{"formula": "CaV2TeO8", "sg": "C2/m", "xc": "r2SCAN", "single-crystal elastic constant C11 [GPa]": 68.3, "single-crystal elastic constant C12 [GPa]": 45.1, "single-crystal elastic constant C13 [GPa]": 28.7, "single-crystal elastic constant C22 [GPa]": 165, "single-crystal elastic constant C23 [GPa]": 61.1, "single-crystal elastic constant C33 [GPa]": 105}